Calculated properties

Crystal & Symmetry & System & Method & Result \\
\hline
I4/mcm CsN3(110) on Pn-3m SiC2N4(111) & - & - & r2SCAN+rVV10 & shortest distance across 1.74 Å \\
orthorhombic Ni$_{5}$Co$_{5}$Y$_{2}$ & Pmmm & - & DFT-r2SCAN & energy of formation -0.1 eV/atom \\
orthorhombic SnInNb & Cmcm & - & DFT-HSE06 & volume 21 Å³/atom \\
orthorhombic SnSi$_{3}$O$_{8}$ & Immm & - & DFT-r2SCAN & net moment 0.0 μB/atom \\
LiV4OF11 & P1 & - & r2SCAN+U & mean field temperature 306 K; Curie Weiss temperature 190 K; magnon bandwidth 164 meV \\
monoclinic CoCaS$_{2}$O$_{8}$ & C2/m & - & LAK & largest spin moment on one atom 2.757 μB \\
orthorhombic BiLuO$_{3}$ & Pnma & (100) face, terminated by 2 O over BiO, 2 Lu, BiO, 2 O, 2 O and BiO & DFT-r2SCAN & filled surface states above valence top 0.30 eV; empty surface states below conduction bottom 0.35 eV; tensile surface stress averaged over directions 1.3 N/m \\
cubic SrF$_{2}$ & - & - & DFT-HSE06 & theoretical least direct gap 9.12 eV \\